At the DFT (r2SCAN) level, the rubidium lithium yttrium chloride RbLiYCl5 in C2/c shows a r2SCAN gap without the coupling of 5.33 eV.
At the DFT (r2SCAN) level, the nickel palladium selenide NiPd4Se8 in R-3m shows a magnetisation of 0.016 T and a spin polarisation at Fermi level of -45 %.